## LiCuVO4 (lithium copper vanadate) (Imma, no. 74), temperature: 300 K
r2SCAN results
cubic anharmonic force as a percentage of the harmonic force at classical thermal displacements: 17
100 × κ_C/(κ_P + κ_C): 11

## SrVO3 (P21/m, no. 11), temperature: 600 K
r²SCAN+U results
cubic anharmonic force as a percentage of the harmonic force at classical thermal displacements: 23
percent 4-phonon contribution to τ⁻¹ of heat-carrying phonons: 16
100 × κ_C/(κ_P + κ_C): 19

## delta′-SrSiO3 (P21/c), at 600 K
r2SCAN results
cubic anharmonic force as a percentage of the harmonic force at classical thermal displacements: 20
percent 4-phonon contribution to τ⁻¹ of heat-carrying phonons: 18
100 × κ_C/(κ_P + κ_C): 41

## cuspidine-type Gd4Ga2O9, temperature: 600 K
r2SCAN results
cubic anharmonic force as a percentage of the harmonic force at classical thermal displacements: 22
percent 4-phonon contribution to τ⁻¹ of heat-carrying phonons: 15
100 × κ_C/(κ_P + κ_C): 42